DFT results

At the vdW-DF3-opt2 level, Li2AuHf (F-43m) (on the lattice of HfAuZn2) shows a lowest optical phonon at the zone centre (negative if imaginary) of 120.3 cm⁻¹.

At the r²SCAN level, high-pressure clinoenstatite (MgSiO3) (C2/c) (-2.25% biaxial strain in the (001) plane) shows a lowest optical phonon at the zone centre (negative if imaginary) of 171.2 cm⁻¹.

At the r2SCAN+rVV10 level, PtS6F2 (C2/m) (on the lattice of NiS6F2) shows a lowest optical phonon at the zone centre (negative if imaginary) of 68.58 cm⁻¹.

According to PET-MAD-S 1.6 (machine-learned potential), MoLuO4Br (P-1) has a lowest optical phonon at the zone centre (negative if imaginary) of 51.82 cm⁻¹.

According to SG4, InZnAg (F-43m) has a lowest optical phonon at the zone centre (negative if imaginary) of 114.5 cm⁻¹.

At the GGA-PBEsol level, ZnPdY2 (P4/mmm) shows a lowest optical phonon at the zone centre (negative if imaginary) of 89.43 cm⁻¹.

At the MACE-MPA-0 (machine-learned potential) level, Ga2AlCu3O6 (C2/m) shows a lowest optical phonon at the zone centre (negative if imaginary) of 85.28 cm⁻¹.

According to r²SCAN, wurtz-stannite Cu2MgSiSe4 (+2.4% uniaxial strain along [010], other dimensions held) has a lowest optical phonon at the zone centre (negative if imaginary) of 46.12 cm⁻¹.

According to DFT-LDA, Sb2Te2Se (P2_1/m) has a lowest optical phonon at the zone centre (negative if imaginary) of 31.72 cm⁻¹.

According to PET-MAD-S 1.6 (machine-learned potential), ZrHfGe2O8 (I-4m2) has a lowest optical phonon at the zone centre (negative if imaginary) of 109.7 cm⁻¹, a mean lattice thermal conductivity at 300 K of 12.41 W/(m K), a lattice thermal conductivity across the c axis at 300 K of 11.63 W/(m K), a lattice thermal conductivity along the c axis at 300 K of 13.97 W/(m K) and a mean lattice thermal conductivity at 300 K with a single isotope of each element of 12.54 W/(m K).

At the r²SCAN level, ScRhZn4 (F-43m) shows a lowest optical phonon at the zone centre (negative if imaginary) of 98.85 cm⁻¹ and a birefringence (extraordinary less ordinary index) of 0.000.

At the vdW-DF3-opt1 level, ZrHf3O (Pm-3m) shows a lowest optical phonon at the zone centre (negative if imaginary) of 113.7 cm⁻¹.

At the SevenNet-l3i5 (machine-learned potential) level, barium indate (P2_1/c) shows a lowest optical phonon at the zone centre (negative if imaginary) of -105.1 cm⁻¹.

At the MACE-MPA-0+D3(BJ) (machine-learned potential) level, GaSeH (P1) (remark: doubtful) shows a lowest optical phonon at the zone centre (negative if imaginary) of 55.77 cm⁻¹.

At the GGA-PBEsol level, CdMgPtSb (F-43m) shows a lowest optical phonon at the zone centre (negative if imaginary) of 18.44 cm⁻¹.

At the r²SCAN level, In2TeSSe (Cc) shows a lowest optical phonon at the zone centre (negative if imaginary) of 34.89 cm⁻¹, a mean electronic relative permittivity of 5.391 and a long-wavelength refractive index (mean over directions) of 2.322.

According to BEEF-vdW, SnNi (P6_3/mmc) has a lowest optical phonon at the zone centre (negative if imaginary) of 126.3 cm⁻¹.

According to r²SCAN, BiCuOTe (P4/nmm) (+1.5% uniaxial strain along [100]) has a lowest optical phonon at the zone centre (negative if imaginary) of 19.70 cm⁻¹.

At the MACE-MPA-0 (machine-learned potential) level, Au5MgAs (P4/mmm) (on the lattice of MgPt5As) shows a lowest optical phonon at the zone centre (negative if imaginary) of 66.81 cm⁻¹.

According to rVV10, ordered GeS1.5Se0.5 (Pm) (on the lattice of Hf2S3Se) has a lowest optical phonon at the zone centre (negative if imaginary) of 71.40 cm⁻¹.

At the GGA-PBEsol level, GaCu8 (I4/mmm) (on the lattice of Pd8Ga) shows a lowest optical phonon at the zone centre (negative if imaginary) of 79.44 cm⁻¹.

According to MACE-MPA-0 (machine-learned potential), GaIn2Sb3 (P3m1) has a lowest optical phonon at the zone centre (negative if imaginary) of 23.25 cm⁻¹.

According to PET-OMat-S (machine-learned potential), YGd3O (Pm-3m) (at 0.5 GPa) has a lowest optical phonon at the zone centre (negative if imaginary) of 95.41 cm⁻¹.

At the DFT-LDA level, RuNb2 (I4/mcm) shows a lowest optical phonon at the zone centre (negative if imaginary) of 83.42 cm⁻¹.